DFT results

r2SCAN predicts that Cu2AgZn2Ga2 [C2/m, No. 12] has a width of hyperbolic range of 0.00 eV and a mean interband ε2 from 800 to 2500 nm of 53. r2SCAN gives Mg4Ga5Sn [P4/mmm] a width of hyperbolic range of 0.00 eV and a mean interband ε2 from 800 to 2500 nm of 62.